Calculated properties

La3RuAl3Sn2 (space group P-62m) by r2SCAN → principal EFG component Vzz at the La site -4.86 ×10²¹ V/m², asymmetry parameter of the electric field gradient at La 0.78, magnitude of CQ(La) 24.2 MHz, La NQR frequency ν_NQR (highest line) 4.85 MHz, principal EFG component Vzz at the Ru site -3.46 ×10²¹ V/m², asymmetry parameter of the electric field gradient at Ru 0.00
Ta0.75Hf0.25Al3 (space group I4/mmm), random alloy by r2SCAN → average volume per atom 16.0 Å^3/atom